Crystal	Space group	Case	Functional	Result
wurtzite GaN	P63mc	Cd on Ga's site next to interstitial Ga	r2SCAN	metastable (2+/+) level relative to the valence band maximum 2.19 eV; metastable (+/0) level relative to the valence band maximum 2.12 eV
o-hafnium dioxide	Pca2<sub>1</sub>	Al at the Hf position paired with F at the O position	r2SCAN	metastable (0/−) level relative to the valence band maximum 4.86 eV; metastable (−/2−) level relative to the valence band maximum 4.61 eV